DFT results

## La$_2$NiGeN [P2$_1$/m, no. 11]
DFT-r2SCAN results
N_5d(E$_F$) of La in states/(eV·La atom): 0.27
N_4f(E$_F$) of La in states/(eV·La atom): 0.058
N_3d(E$_F$) of Ni in states/(eV·Ni atom): 0.73
N_4s(E$_F$) of Ge in states/(eV·Ge atom): 0.014
N_4p(E$_F$) of Ge in states/(eV·Ge atom): 0.57
N_2p(E$_F$) of N in states/(eV·N atom): 0.17

## pyrite-type PdAs$_2$(100) on top of cubic NaBr(100)
r²SCAN+rVV10 with HSE06 band edges results
remark: this method failed a lab check: a barrier's change between two metals on one substrate
n-type barrier height: 3.32 eV
p-type barrier height: 2.02 eV

## Rb2Ag2TiSe4 [C222], on the lattice of K2Ag2TiSe4
rMS-RPBEl results
calculated minimum direct band gap: 1.851 eV

## SrMgAg$_4$In$_2$ intermetallic [R$\bar{3}$m, no. 166]
DFT-r2SCAN results
C$_{abs}$/V of a small sphere in water (400–700 nm): 20 μm²/μm³
C$_{abs}$/V of a small sphere in water (700–1350 nm): 3.2 μm²/μm³

## ThPb [R-3m]
WC results
remark: doubtful: it includes the strain energy of another functional's geometry
total energy with respect to the P4/mmm structure: 97.07 meV atom⁻¹

## copper cadmium iodide Cu$_2$CdI$_4$ [P$\bar{4}$2m, no. 111]
DFT-HSE06 results
lowest optical phonon frequency at Γ (imaginary shown as negative): 42.27 1/cm

## LiAcPt2Sn2 [P-3m1]
DFT-r2SCAN results
Bader volume averaged over Li sites: 3.6 Å3
Bader volume averaged over Ac sites: 26.0 Å3
Bader volume averaged over Pt sites: 29.8 Å3
Bader volume averaged over Sn sites: 22.9 Å3

## yttrium sulfide Y$_6$S$_5$ [C2/m, no. 12], (001) surface, terminated by 2 S, with 3 Y beneath
DFT-r2SCAN results
vacuum work function: 4.74 eV

## villiaumite (NaF), p-type transport
r²SCAN with spin–orbit coupling results
remark: The holes are so heavy that they may hop rather than move in bands, which the calculation assumes
Seebeck coefficient (1e+18 cm⁻³ doping, 300 K): 792 μV K⁻¹
Seebeck coefficient (1e+19 cm⁻³ doping, 300 K): 594 μV K⁻¹
Seebeck coefficient (1e+20 cm⁻³ doping, 300 K): 398 μV K⁻¹
Seebeck coefficient (1e+21 cm⁻³ doping, 300 K): 216 μV K⁻¹

## ScAgGa intermetallic [C2/m, no. 12]
DFT-r2SCAN results
nearest-neighbour spacing d(Ga–Ga): 2.48 Å
Ag–Ga nearest-neighbor distance: 2.54 Å
Sc–Ga nearest-neighbor distance: 3.00 Å

## ordered BaZr$_{0.5}$Ti$_{0.5}$O$_3$ [Fm$\bar{3}$m, no. 225], neutral zirconium antisite on the barium site (Zr$_{\mathrm{Ba}}$), 30-atom supercell, referenced to the pure elements
r²SCAN+D3(BJ)-ATM results
E$_{form}$: 3.36 eV

## Hf3ZrP4 [P3m1]
DFT-r2SCAN results
elastic stiffness constant C$_{11}$: 228 GPa
elastic stiffness constant C$_{12}$: 101 GPa
elastic stiffness constant C$_{13}$: 106 GPa
elastic stiffness constant C$_{33}$: 271 GPa
elastic stiffness constant C$_{44}$: 135 GPa
elastic stiffness constant C$_{14}$: -0.1 GPa

## 4H-SiC, phosphorus–phosphorus complex (P$_{\mathrm{C}}$–P$_{\mathrm{Si}}$)
DFT-HSE06 results
spin magnetic moment in the +2 charge state: 0 μB
spin magnetic moment in the 0 charge state: 0 μB

## C$_{15}$H$_{14}$ClN$_5$O$_4$ [C2/c, no. 15]
r²SCAN+rVV10 results
per-atom electron population of the occupied N(2p) states: 3.5
DOS-weighted average of E − E$_{VBM}$ over occupied N 2p states: -5.43 eV
per-atom electron population of the occupied Cl(3p) states: 1.4
DOS-weighted average of E − E$_{VBM}$ over occupied Cl 3p states: -8.75 eV

## In$_3$GaN$_3$Sb [R3m, no. 160]
MACE-MPA-0 (machine-learned potential) results
remark: without LO-TO splitting
highest optical phonon frequency at Γ: 535 1/cm

## beryllium arsenide BeAs$_2$ [C2/c, no. 15]
DFT-r2SCAN results
electron effective mass at 17° from the normal to the bc plane: 0.30 mₑ
effective mass m$_n$* for electrons 17° away from the c axis: 0.42 mₑ
effective mass of electrons along the crystallographic b axis: 0.60 mₑ